DFT results

Formula & Symmetry & Functional & Remark & Result \\
\hline
Ni$_6$Ca$_2$SiC & #166 & r2SCAN meta-GGA & - & elastic constant C$_{11}$ 202 GPa; elastic constant C$_{12}$ 90.4 GPa; elastic constant C$_{13}$ 116 GPa; elastic constant C$_{33}$ 200 GPa; elastic constant C$_{44}$ 69.5 GPa; elastic constant C$_{14}$ -16.2 GPa \\
SrNiRuP2 & I-4m2 & r2SCAN meta-GGA & - & elastic constant C$_{11}$ 175 GPa; elastic constant C$_{12}$ 41.3 GPa; elastic constant C$_{13}$ 62.9 GPa; elastic constant C$_{33}$ 111 GPa; elastic constant C$_{44}$ 30.8 GPa; elastic constant C$_{66}$ 46.5 GPa \\
CaLa2Co4Ga2 & C2/m & r2SCAN meta-GGA & - & elastic constant C$_{44}$ 43.7 GPa; elastic constant C$_{55}$ 14.7 GPa; elastic constant C$_{66}$ 12.4 GPa; elastic constant C$_{15}$ 2.0 GPa; elastic constant C$_{25}$ -5.1 GPa; elastic constant C$_{35}$ 8.2 GPa \\
SrGeO$_3$ & #14 & r2SCAN meta-GGA & - & elastic constant C$_{46}$ 14.1 GPa \\
GaYBa$_2$Te$_5$ & #36 & r2SCAN+rVV10 and r2SCAN & - & elastic constant C$_{11}$ 72.2 GPa; elastic constant C$_{12}$ 18.4 GPa; elastic constant C$_{13}$ 26.8 GPa; elastic constant C$_{22}$ 43.1 GPa; elastic constant C$_{23}$ 24.3 GPa; elastic constant C$_{33}$ 45.6 GPa \\
Nb$_2$MnCa$_2$O$_8$ & #15 & r2SCAN+U & - & elastic constant C$_{44}$ 54.3 GPa; elastic constant C$_{55}$ 45.7 GPa; elastic constant C$_{66}$ 32.8 GPa; elastic constant C$_{15}$ 16.8 GPa; elastic constant C$_{25}$ -3.6 GPa; elastic constant C$_{35}$ 15.8 GPa \\
CuTi$_6$Se$_2$ & #189 & r2SCAN meta-GGA & - & elastic constant C$_{11}$ 245 GPa; elastic constant C$_{12}$ 104 GPa; elastic constant C$_{13}$ 88.0 GPa; elastic constant C$_{33}$ 212 GPa; elastic constant C$_{44}$ 78.4 GPa \\
U$_3$BaK$_4$O$_{12}$ & #229 & r2SCAN meta-GGA & - & elastic constant C$_{11}$ 214 GPa; elastic constant C$_{12}$ 42.5 GPa; elastic constant C$_{44}$ 16.7 GPa \\
YSc2Se & Cmcm & r2SCAN meta-GGA & - & elastic constant C$_{44}$ 37.8 GPa; elastic constant C$_{55}$ 67.9 GPa; elastic constant C$_{66}$ 55.6 GPa \\
In$_2$Au$_2$SrBa & #164 & r2SCAN meta-GGA & - & elastic constant C$_{11}$ 81.6 GPa; elastic constant C$_{12}$ 53.4 GPa; elastic constant C$_{13}$ 34.9 GPa; elastic constant C$_{33}$ 34.1 GPa; elastic constant C$_{44}$ 14.9 GPa; elastic constant C$_{14}$ 1.4 GPa \\
V$_3$RhO$_9$ & #15 & r2SCAN meta-GGA & - & elastic constant C$_{44}$ 20.7 GPa; elastic constant C$_{55}$ 40.2 GPa; elastic constant C$_{66}$ 39.1 GPa; elastic constant C$_{15}$ -5.5 GPa; elastic constant C$_{25}$ 8.7 GPa; elastic constant C$_{35}$ 7.3 GPa \\
AlW$_2$B$_2$ & #127 & r2SCAN meta-GGA & - & elastic constant C$_{11}$ 505 GPa; elastic constant C$_{12}$ 204 GPa; elastic constant C$_{13}$ 196 GPa; elastic constant C$_{33}$ 535 GPa; elastic constant C$_{44}$ 223 GPa; elastic constant C$_{66}$ 130 GPa \\
Ti$_2$ZrPb$_3$O$_9$ & #25 & r2SCAN meta-GGA & - & elastic constant C$_{11}$ 220 GPa; elastic constant C$_{12}$ 89.6 GPa; elastic constant C$_{13}$ 78.6 GPa; elastic constant C$_{22}$ 234 GPa; elastic constant C$_{23}$ 77.2 GPa; elastic constant C$_{33}$ 69.9 GPa \\
Zr$_5$Si & #65 & r2SCAN meta-GGA & - & elastic constant C$_{11}$ 128 GPa; elastic constant C$_{12}$ 85.3 GPa; elastic constant C$_{13}$ 101 GPa; elastic constant C$_{22}$ 122 GPa; elastic constant C$_{23}$ 85.6 GPa; elastic constant C$_{33}$ 133 GPa \\
Cu$_2$HfMg & #225 & r2SCAN meta-GGA & - & elastic constant C$_{11}$ 167 GPa; elastic constant C$_{12}$ 90.9 GPa; elastic constant C$_{44}$ 78.9 GPa \\
Ir$_3$Sc$_{12}$Br$_{16}$ & #2 & r2SCAN+rVV10 & - & elastic constant C$_{44}$ 4.6 GPa; elastic constant C$_{55}$ 13.0 GPa; elastic constant C$_{66}$ 12.4 GPa; elastic constant C$_{14}$ 1.0 GPa; elastic constant C$_{15}$ 0.6 GPa; elastic constant C$_{16}$ 0.2 GPa \\
RuMg$_2$Si & #194 & r2SCAN meta-GGA & - & elastic constant C$_{11}$ 205 GPa; elastic constant C$_{12}$ 109 GPa; elastic constant C$_{13}$ 61.2 GPa; elastic constant C$_{33}$ 98.8 GPa; elastic constant C$_{44}$ 64.9 GPa \\
C$_{11}$H$_9$N$_3$O$_2$S & #4 & r2SCAN+rVV10 & - & elastic constant C$_{46}$ 2.3 GPa \\
ilmenite-type MnGeO3 & R-3 & r2SCAN+U & - & elastic constant C$_{15}$ 12.3 GPa \\
SnPt$_6$Hf & #123 & r2SCAN meta-GGA & - & elastic constant C$_{11}$ 318 GPa; elastic constant C$_{12}$ 190 GPa; elastic constant C$_{13}$ 187 GPa; elastic constant C$_{33}$ 307 GPa; elastic constant C$_{44}$ 93.3 GPa; elastic constant C$_{66}$ 108 GPa \\
Ta$_2$AgLaO$_7$ & #119 & r2SCAN meta-GGA & - & elastic constant C$_{11}$ 291 GPa; elastic constant C$_{12}$ 33.9 GPa; elastic constant C$_{13}$ 76.1 GPa; elastic constant C$_{33}$ 122 GPa; elastic constant C$_{44}$ 7.9 GPa; elastic constant C$_{66}$ 65.8 GPa \\
Pd$_{21}$Mg$_2$P$_6$ & #225 & r2SCAN meta-GGA & - & elastic constant C$_{11}$ 233 GPa; elastic constant C$_{12}$ 136 GPa; elastic constant C$_{44}$ 41.5 GPa \\
Ta$_2$CuSr$_3$O$_9$ & #12 & r2SCAN meta-GGA & elastically unstable & elastic constant C$_{44}$ -23.3 GPa; elastic constant C$_{55}$ 85.8 GPa; elastic constant C$_{66}$ 18.8 GPa; elastic constant C$_{15}$ 22.4 GPa; elastic constant C$_{25}$ -0.1 GPa; elastic constant C$_{35}$ 15.6 GPa \\
Ga$_2$CuSc$_2$ & #12 & r2SCAN meta-GGA & - & elastic constant C$_{11}$ 169 GPa; elastic constant C$_{12}$ 55.5 GPa; elastic constant C$_{13}$ 57.7 GPa; elastic constant C$_{22}$ 173 GPa; elastic constant C$_{23}$ 65.3 GPa; elastic constant C$_{33}$ 155 GPa \\
Pr$_4$O$_4$Se$_3$ & #38 & r2SCAN meta-GGA & - & elastic constant C$_{44}$ 47.4 GPa; elastic constant C$_{55}$ 9.3 GPa; elastic constant C$_{66}$ 49.5 GPa \\
Fe2O(BO3) & P21/c & r2SCAN+U & - & elastic constant C$_{11}$ 224 GPa; elastic constant C$_{12}$ 108 GPa; elastic constant C$_{13}$ 93.3 GPa; elastic constant C$_{22}$ 251 GPa; elastic constant C$_{23}$ 120 GPa; elastic constant C$_{33}$ 291 GPa \\
TiZn & P4/mmm & r2SCAN meta-GGA & - & elastic constant C$_{11}$ 197 GPa; elastic constant C$_{12}$ 50.4 GPa; elastic constant C$_{13}$ 96.8 GPa; elastic constant C$_{33}$ 158 GPa; elastic constant C$_{44}$ 111 GPa; elastic constant C$_{66}$ 47.1 GPa \\
Ba$_3$P$_2$ & #206 & r2SCAN+rVV10 & - & elastic constant C$_{11}$ 38.7 GPa; elastic constant C$_{12}$ 23.2 GPa; elastic constant C$_{44}$ 9.1 GPa \\
Y6Ir5Au & Immm & r2SCAN meta-GGA & - & elastic constant C$_{44}$ 50.2 GPa; elastic constant C$_{55}$ 32.4 GPa; elastic constant C$_{66}$ 49.7 GPa \\
Au$_{12}$Ge & #204 & r2SCAN meta-GGA & - & elastic constant C$_{11}$ 180 GPa; elastic constant C$_{12}$ 118 GPa; elastic constant C$_{44}$ 10.2 GPa \\
La$_3$Ba$_2$Si$_3$O$_{12}$F & #176 & r2SCAN meta-GGA & - & elastic constant C$_{11}$ 177 GPa; elastic constant C$_{12}$ 82.6 GPa; elastic constant C$_{13}$ 68.1 GPa; elastic constant C$_{33}$ 177 GPa; elastic constant C$_{44}$ 47.3 GPa \\
Nb$_2$TaSe$_4$ & #12 & r2SCAN meta-GGA & - & elastic constant C$_{44}$ 64.5 GPa; elastic constant C$_{55}$ 58.6 GPa; elastic constant C$_{66}$ 58.8 GPa; elastic constant C$_{15}$ -4.8 GPa; elastic constant C$_{25}$ 17.3 GPa; elastic constant C$_{35}$ 20.8 GPa \\